First-principles data

formula, theory, "rms displacement along one axis (H, 0 K) [pm]", "rms displacement along one axis (H, 300 K) [pm]", "rms displacement along one axis (O, 0 K) [pm]", "rms displacement along one axis (O, 300 K) [pm]", "rms displacement along one axis (P, 0 K) [pm]", "rms displacement along one axis (P, 300 K) [pm]"
tarbuttite (zinc hydroxide phosphate), r2SCAN, 13.4, 16.6, 5.7, 9.6, 4.0, 7.5